First-principles data

r²SCAN predicts that tetragonal Nb5Sb4 (I4/m) has a net magnetization of 0.00 μB per atom.